Calculated properties

Crystal  Space group  Method  Result
monoclinic Ag3TaO4  C2/c  r2SCAN  field gradient Vzz (Ta) 7.41 ×10²¹ V/m²; field gradient's asymmetry (Ta) 0.64; quadrupole coupling size (Ta) 568 MHz; highest NQR line (Ta) 116 MHz
orthorhombic MnPd2Zn  Pmmm  r2SCAN  field gradient Vzz (Mn) -1.95 ×10²¹ V/m²; field gradient's asymmetry (Mn) 0.16; quadrupole coupling size (Mn) 15.5 MHz; highest NQR line (Mn) 4.63 MHz; field gradient Vzz (Pd) 4.73 ×10²¹ V/m²; field gradient's asymmetry (Pd) 0.02
orthorhombic CsMn2V2O7Cl  Pma2  r²SCAN+U  field gradient Vzz (Cs) 3.85 ×10²¹ V/m²; field gradient's asymmetry (Cs) 0.87; quadrupole coupling size (Cs) 0.319 MHz; highest NQR line (Cs) 0.063 MHz; field gradient Vzz (V) 2.49 ×10²¹ V/m²; field gradient's asymmetry (V) 0.38
orthorhombic Ba2NiUS5  Cmc21  r²SCAN+rVV10  field gradient Vzz (Ni) 11.2 ×10²¹ V/m²; field gradient's asymmetry (Ni) 0.46; quadrupole coupling size (Ni) 44.0 MHz; highest NQR line (Ni) 22.8 MHz
orthorhombic ScMgSn  Pnma  r2SCAN  field gradient Vzz (Sc) -0.76 ×10²¹ V/m²; field gradient's asymmetry (Sc) 0.02; quadrupole coupling size (Sc) 4.04 MHz; highest NQR line (Sc) 0.867 MHz; field gradient Vzz (Mg) 0.24 ×10²¹ V/m²; field gradient's asymmetry (Mg) 0.94
hexagonal TmNiP  P63/mmc  r2SCAN  field gradient Vzz (Ni) 5.18 ×10²¹ V/m²; field gradient's asymmetry (Ni) 0.00; quadrupole coupling size (Ni) 20.3 MHz; highest NQR line (Ni) 10.2 MHz; field gradient Vzz (P) -0.19 ×10²¹ V/m²; field gradient's asymmetry (P) 0.00
monoclinic MgRh2Cu  C2/m  r2SCAN  field gradient Vzz (Mg) -1.60 ×10²¹ V/m²; field gradient's asymmetry (Mg) 0.36; quadrupole coupling size (Mg) 7.68 MHz; highest NQR line (Mg) 2.25 MHz; field gradient Vzz (Rh) -5.19 ×10²¹ V/m²; field gradient's asymmetry (Rh) 0.14
orthorhombic Cs3RbAu  Cmcm  r²SCAN+rVV10  field gradient Vzz (Rb) -1.80 ×10²¹ V/m²; field gradient's asymmetry (Rb) 0.11; quadrupole coupling size (Rb) 5.80 MHz; highest NQR line (Rb) 2.90 MHz
monoclinic LiCaBr3  P21/m  r²SCAN+rVV10  field gradient Vzz (Li) 0.055 ×10²¹ V/m²; field gradient's asymmetry (Li) 0.98; quadrupole coupling size (Li) 0.053 MHz; highest NQR line (Li) 0.030 MHz; field gradient Vzz (Ca) 0.73 ×10²¹ V/m²; field gradient's asymmetry (Ca) 0.54
tetragonal MgIr2Sn  P4/mmm  r2SCAN  field gradient Vzz (Mg) 0.68 ×10²¹ V/m²; field gradient's asymmetry (Mg) 0.00; quadrupole coupling size (Mg) 3.26 MHz; highest NQR line (Mg) 0.979 MHz; field gradient Vzz (Sn) -4.07 ×10²¹ V/m²; field gradient's asymmetry (Sn) 0.00
monoclinic Rb3LiU2Se6  C2/m  r²SCAN+rVV10  field gradient Vzz (Li) 0.03 ×10²¹ V/m²
Mg2NiAu  P4/mmm  r2SCAN  field gradient Vzz (Mg) 0.11 ×10²¹ V/m²; quadrupole coupling size (Mg) 0.520 MHz; highest NQR line (Mg) 0.153 MHz; field gradient Vzz (Ni) -0.62 ×10²¹ V/m²; field gradient's asymmetry (Ni) 0.00
triclinic K2Au(HF2)F4  P-1  r2SCAN  field gradient Vzz (K) 1.31 ×10²¹ V/m²; field gradient's asymmetry (K) 0.75; quadrupole coupling size (K) 1.92 MHz; highest NQR line (K) 1.04 MHz; field gradient's asymmetry (H) 0.07
In2Se2S  I41md  r²SCAN+rVV10  field gradient Vzz (S) -14.5 ×10²¹ V/m²; field gradient's asymmetry (S) 0.46; quadrupole coupling size (S) 24.4 MHz; highest NQR line (S) 12.6 MHz
trigonal Bi4SnSe7  P-3m1  r²SCAN+rVV10  field gradient Vzz (Sn) -0.008 ×10²¹ V/m²; field gradient's asymmetry (Sn) 0.00
Sc2RuAg  P4/mmm  r2SCAN  field gradient Vzz (Sc) 0.38 ×10²¹ V/m²; field gradient's asymmetry (Sc) 0.00; quadrupole coupling size (Sc) 2.01 MHz; highest NQR line (Sc) 0.431 MHz; field gradient Vzz (Ru) 7.02 ×10²¹ V/m²; field gradient's asymmetry (Ru) 0.00
rhombohedral HgSn2As2  R-3m  r²SCAN+rVV10  field gradient Vzz (Sn) 2.10 ×10²¹ V/m²; field gradient's asymmetry (Sn) 0.00; field gradient Vzz (As) 5.92 ×10²¹ V/m²; field gradient's asymmetry (As) 0.00; quadrupole coupling size (As) 44.5 MHz; highest NQR line (As) 22.3 MHz
tetragonal SmRhSi3  I4mm  r2SCAN  field gradient Vzz (Rh) -3.36 ×10²¹ V/m²; field gradient's asymmetry (Rh) 0.00
YRhPt2Si2  P-3m1  r2SCAN  field gradient Vzz (Y) -1.69 ×10²¹ V/m²; field gradient's asymmetry (Y) 0.00; field gradient's asymmetry (Rh) 0.00; field gradient Vzz (Si) 3.72 ×10²¹ V/m²; field gradient's asymmetry (Si) 0.00
Rb3Na3ZnF8  R-3m  r2SCAN  field gradient Vzz (Rb) -11.9 ×10²¹ V/m²; field gradient's asymmetry (Rb) 0.01; quadrupole coupling size (Rb) 38.5 MHz; highest NQR line (Rb) 19.2 MHz; field gradient Vzz (Na) 1.08 ×10²¹ V/m²; field gradient's asymmetry (Na) 0.05
tetragonal Ba2In7Ga  P-4m2  r2SCAN  field gradient Vzz (Ba) 2.63 ×10²¹ V/m²; field gradient's asymmetry (Ba) 0.10; quadrupole coupling size (Ba) 15.0 MHz; highest NQR line (Ba) 7.52 MHz; field gradient Vzz (Ga) -6.48 ×10²¹ V/m²; field gradient's asymmetry (Ga) 0.00
rhombohedral SrYSe2  R-3m  r²SCAN+rVV10  field gradient Vzz (Sr) -1.23 ×10²¹ V/m²; field gradient's asymmetry (Sr) 0.00; quadrupole coupling size (Sr) 9.11 MHz; highest NQR line (Sr) 1.52 MHz; field gradient Vzz (Y) 0.09 ×10²¹ V/m²; field gradient's asymmetry (Y) 0.00
orthorhombic Zr2RhCu  Amm2  r2SCAN  field gradient Vzz (Rh) 6.60 ×10²¹ V/m²; field gradient's asymmetry (Rh) 0.76; field gradient Vzz (Cu) 4.48 ×10²¹ V/m²; field gradient's asymmetry (Cu) 0.24; quadrupole coupling size (Cu) 23.8 MHz; highest NQR line (Cu) 12.0 MHz
monoclinic CuAl  C2/m  r2SCAN  field gradient Vzz (Cu) -0.38 ×10²¹ V/m²; field gradient's asymmetry (Cu) 0.77; quadrupole coupling size (Cu) 2.00 MHz; highest NQR line (Cu) 1.09 MHz; field gradient Vzz (Al) -0.49 ×10²¹ V/m²; field gradient's asymmetry (Al) 0.01
orthorhombic LiRhTiO4  Imma  r2SCAN  field gradient Vzz (Li) 0.057 ×10²¹ V/m²; field gradient's asymmetry (Li) 0.41; quadrupole coupling size (Li) 0.055 MHz; highest NQR line (Li) 0.028 MHz; field gradient Vzz (Rh) -3.28 ×10²¹ V/m²; field gradient's asymmetry (Rh) 0.80
monoclinic CaMnF5  C2/c  r²SCAN+U  field gradient Vzz (Ca) 1.08 ×10²¹ V/m²; field gradient's asymmetry (Ca) 0.88; quadrupole coupling size (Ca) 1.07 MHz; highest NQR line (Ca) 0.209 MHz; field gradient Vzz (Mn) -6.86 ×10²¹ V/m²; field gradient's asymmetry (Mn) 0.72
ThCr2Si2-type PrCo2P2  -  r2SCAN  field gradient Vzz (Co) -1.94 ×10²¹ V/m²; field gradient's asymmetry (Co) 0.00; quadrupole coupling size (Co) 19.7 MHz; highest NQR line (Co) 4.23 MHz; field gradient Vzz (P) 3.48 ×10²¹ V/m²; field gradient's asymmetry (P) 0.00
hexagonal CaScB4  P6/mmm  r2SCAN  field gradient Vzz (Ca) -3.01 ×10²¹ V/m²; field gradient's asymmetry (Ca) 0.00; quadrupole coupling size (Ca) 2.97 MHz; highest NQR line (Ca) 0.637 MHz; field gradient Vzz (Sc) 1.26 ×10²¹ V/m²; field gradient's asymmetry (Sc) 0.00
Sc2Ga9Al  P4/mmm  r2SCAN  field gradient Vzz (Al) 0.71 ×10²¹ V/m²; field gradient's asymmetry (Al) 0.00; quadrupole coupling size (Al) 2.51 MHz; highest NQR line (Al) 0.752 MHz
ScAg6Al6  Immm  r2SCAN  field gradient Vzz (Sc) -0.90 ×10²¹ V/m²; field gradient's asymmetry (Sc) 0.39; quadrupole coupling size (Sc) 4.77 MHz; highest NQR line (Sc) 1.01 MHz
MgIn6Sn5  Cmmm  r2SCAN  field gradient Vzz (Mg) 0.38 ×10²¹ V/m²; field gradient's asymmetry (Mg) 0.27; quadrupole coupling size (Mg) 1.81 MHz; highest NQR line (Mg) 0.534 MHz
TaRh2Zn  I4/mmm  r2SCAN  field gradient Vzz (Zn) -0.58 ×10²¹ V/m²; field gradient's asymmetry (Zn) 0.00; quadrupole coupling size (Zn) 1.72 MHz; highest NQR line (Zn) 0.515 MHz